cesium tetrafluoromanganate(II) (Cs2MnF4) [I4/mmm] by r2SCAN+U -> vibrational entropy S_vib at T = 50 K 34.3 J/(mol K), vibrational entropy S_vib at T = 100 K 92.4 J/(mol K), vibrational entropy S_vib at T = 200 K 184.1 J/(mol K), vibrational entropy S_vib at T = 298 K 247.1 J/(mol K), vibrational entropy S_vib at T = 600 K 364.7 J/(mol K), vibrational entropy S_vib at T = 1000 K 452.9 J/(mol K)
ordered Ag3Ta0.5Nb0.5S4 [P-4m2] by r2SCAN+rVV10 -> vibrational entropy S_vib at T = 50 K 58.4 J/(mol K), vibrational entropy S_vib at T = 100 K 122.4 J/(mol K), vibrational entropy S_vib at T = 200 K 221.6 J/(mol K), vibrational entropy S_vib at T = 298 K 291.2 J/(mol K), vibrational entropy S_vib at T = 600 K 424.0 J/(mol K), vibrational entropy S_vib at T = 1000 K 524.8 J/(mol K)
WZrO4 [I4_1/amd] by r2SCAN+U -> vibrational entropy S_vib at T = 50 K 4.2 J/(mol K), vibrational entropy S_vib at T = 100 K 21.0 J/(mol K), vibrational entropy S_vib at T = 200 K 63.6 J/(mol K), vibrational entropy S_vib at T = 298 K 102.6 J/(mol K), vibrational entropy S_vib at T = 600 K 191.4 J/(mol K), vibrational entropy S_vib at T = 1000 K 264.0 J/(mol K)
TmRbS2 [R-3m] by r2SCAN+rVV10 -> vibrational entropy S_vib at T = 50 K 18.0 J/(mol K), vibrational entropy S_vib at T = 100 K 51.6 J/(mol K), vibrational entropy S_vib at T = 200 K 105.2 J/(mol K), vibrational entropy S_vib at T = 298 K 141.2 J/(mol K), vibrational entropy S_vib at T = 600 K 208.8 J/(mol K), vibrational entropy S_vib at T = 1000 K 259.2 J/(mol K)
Rb2Te2 [Pbam] by r2SCAN+rVV10 -> vibrational entropy S_vib at T = 50 K 50.4 J/(mol K), vibrational entropy S_vib at T = 100 K 106.0 J/(mol K), vibrational entropy S_vib at T = 200 K 171.2 J/(mol K), vibrational entropy S_vib at T = 298 K 210.4 J/(mol K), vibrational entropy S_vib at T = 600 K 279.6 J/(mol K), vibrational entropy S_vib at T = 1000 K 330.4 J/(mol K)
Sr2GeO4 [Ama2] by DFT-r2SCAN -> vibrational entropy S_vib at T = 50 K 19.6 J/(mol K), vibrational entropy S_vib at T = 100 K 57.4 J/(mol K), vibrational entropy S_vib at T = 200 K 123.9 J/(mol K), vibrational entropy S_vib at T = 298 K 175.7 J/(mol K), vibrational entropy S_vib at T = 600 K 282.8 J/(mol K), vibrational entropy S_vib at T = 1000 K 368.2 J/(mol K)
VFe3Se4 [P-4] by DFT-r2SCAN -> vibrational entropy S_vib at T = 50 K 36.8 J/(mol K), vibrational entropy S_vib at T = 100 K 96.0 J/(mol K), vibrational entropy S_vib at T = 200 K 197.6 J/(mol K), vibrational entropy S_vib at T = 298 K 268.8 J/(mol K), vibrational entropy S_vib at T = 600 K 403.2 J/(mol K), vibrational entropy S_vib at T = 1000 K 504.0 J/(mol K)
RuLuSr2O6 [P2_1/c] by DFT-r2SCAN -> vibrational entropy S_vib at T = 50 K 17 J/(mol K), vibrational entropy S_vib at T = 100 K 65 J/(mol K), vibrational entropy S_vib at T = 200 K 158 J/(mol K), vibrational entropy S_vib at T = 298 K 233 J/(mol K), vibrational entropy S_vib at T = 600 K 388 J/(mol K), vibrational entropy S_vib at T = 1000 K 510 J/(mol K)
K2SiP2 [Ibam] by r2SCAN+rVV10 -> vibrational entropy S_vib at T = 50 K 17.5 J/(mol K), vibrational entropy S_vib at T = 100 K 54.0 J/(mol K), vibrational entropy S_vib at T = 200 K 113.5 J/(mol K), vibrational entropy S_vib at T = 298 K 156.0 J/(mol K), vibrational entropy S_vib at T = 600 K 238.0 J/(mol K), vibrational entropy S_vib at T = 1000 K 300.5 J/(mol K)
YGeF7 [P21/c] by DFT-r2SCAN -> vibrational entropy S_vib at T = 50 K 12.6 J/(mol K), vibrational entropy S_vib at T = 100 K 49.5 J/(mol K), vibrational entropy S_vib at T = 200 K 130.5 J/(mol K), vibrational entropy S_vib at T = 298 K 197.1 J/(mol K), vibrational entropy S_vib at T = 600 K 335.7 J/(mol K), vibrational entropy S_vib at T = 1000 K 446.4 J/(mol K)
VTi2ScO6 [P1] by r2SCAN+U -> vibrational entropy S_vib at T = 50 K 4 J/(mol K), vibrational entropy S_vib at T = 100 K 26 J/(mol K), vibrational entropy S_vib at T = 200 K 96 J/(mol K), vibrational entropy S_vib at T = 298 K 163 J/(mol K), vibrational entropy S_vib at T = 600 K 313 J/(mol K), vibrational entropy S_vib at T = 1000 K 434 J/(mol K)
strontium disilicide (SrSi2) [P4_332] by DFT-r2SCAN -> vibrational entropy S_vib at T = 50 K 8.7 J/(mol K), vibrational entropy S_vib at T = 100 K 28.8 J/(mol K), vibrational entropy S_vib at T = 200 K 64.2 J/(mol K), vibrational entropy S_vib at T = 298 K 90.0 J/(mol K), vibrational entropy S_vib at T = 600 K 139.5 J/(mol K), vibrational entropy S_vib at T = 1000 K 177.0 J/(mol K)
RbMoBr6 [C2/c] by r2SCAN+U+rVV10 -> vibrational entropy S_vib at T = 50 K 84.0 J/(mol K), vibrational entropy S_vib at T = 100 K 176.8 J/(mol K), vibrational entropy S_vib at T = 200 K 297.6 J/(mol K), vibrational entropy S_vib at T = 298 K 373.6 J/(mol K), vibrational entropy S_vib at T = 600 K 511.2 J/(mol K), vibrational entropy S_vib at T = 1000 K 612.8 J/(mol K)
Gd2Mo3O12 [Pba2] by DFT-r2SCAN -> vibrational entropy S_vib at T = 50 K 42 J/(mol K), vibrational entropy S_vib at T = 100 K 128 J/(mol K), vibrational entropy S_vib at T = 200 K 280 J/(mol K), vibrational entropy S_vib at T = 298 K 398 J/(mol K), vibrational entropy S_vib at T = 600 K 646 J/(mol K), vibrational entropy S_vib at T = 1000 K 850 J/(mol K)
SnMnTl2Te4 [I-42m] by r2SCAN+rVV10 -> vibrational entropy S_vib at T = 50 K 112.0 J/(mol K), vibrational entropy S_vib at T = 100 K 216.0 J/(mol K), vibrational entropy S_vib at T = 200 K 342.4 J/(mol K), vibrational entropy S_vib at T = 298 K 419.2 J/(mol K), vibrational entropy S_vib at T = 600 K 557.6 J/(mol K), vibrational entropy S_vib at T = 1000 K 659.2 J/(mol K)
Pb2KBr5 [I4/mcm] by r2SCAN+rVV10 -> vibrational entropy S_vib at T = 50 K 94.4 J/(mol K), vibrational entropy S_vib at T = 100 K 202.4 J/(mol K), vibrational entropy S_vib at T = 200 K 331.2 J/(mol K), vibrational entropy S_vib at T = 298 K 408.8 J/(mol K), vibrational entropy S_vib at T = 600 K 547.2 J/(mol K), vibrational entropy S_vib at T = 1000 K 649.6 J/(mol K)